* cubic BaMoO3 (110)/monoclinic Ga2O3 (100) interface: r2SCAN+rVV10 shortest interatomic distance across the interface 1.94 Å, interfacial dipole shift -1.14 eV
* hexagonal WC (10-11)/tetragonal MgSiAs2 (110) interface: r2SCAN+rVV10 shortest interatomic distance across the interface 2.01 Å, interfacial dipole shift -0.47 eV
* TaN (11-20) (P-62m)/cubic CdS (100) interface: r2SCAN+rVV10 shortest interatomic distance across the interface 2.36 Å
* hexagonal Be (10-10)/hexagonal Mg3BN3 (10-10) interface: r2SCAN+rVV10 shortest interatomic distance across the interface 1.58 Å, interfacial dipole shift 1.81 eV
* L21 Co2FeAl (100)/cubic KMgF3 (100) interface: r2SCAN+rVV10 shortest interatomic distance across the interface 2.20 Å, interfacial dipole shift 1.39 eV
* tetragonal MnPd (001)/Pu2C3-type Y2C3 (100) interface: r2SCAN+rVV10 shortest interatomic distance across the interface 1.93 Å
* fcc Cu (100)/cubic Cu3NbS4 (100) interface: r2SCAN+rVV10 shortest interatomic distance across the interface 2.21 Å, interfacial dipole shift -0.319 eV
* cubic V3Sb (111)/cubic Ge (111) interface: r2SCAN+rVV10 shortest interatomic distance across the interface 2.49 Å, interfacial dipole shift -1.32 eV